Simulation summary

compound, space group, functional, average DOS within approximately ±0.2 eV of the Fermi level [states/eV per atom]
monoclinic Al4GaSb2N3, C2, LDA, 0.237